Calculated properties

r²SCAN run on Ge2Si (space group Imma) finished: ρ_calc = 4.40 g cm⁻³, formation energy with respect to competing phases = 9 meV per atom, E_coh = 4.13 eV atom⁻¹